DFT results

| Formula | Symmetry | System | Theory | Onset of strong absorption (10 per μm) [eV] | Reflectance at 589 nm [%] | Refractive index at 589 nm | Extinction coefficient at 589 nm | Refractive index at 193 nm | Extinction coefficient at 193 nm |
|---|---|---|---|---|---|---|---|---|---|
| monoclinic SnS3 | P21/m | at 1.5 GPa | GW (G₀W₀@HSE06) | 1.440 | 42.42 | 3.739 | 1.875 | 1.875 | 1.742 |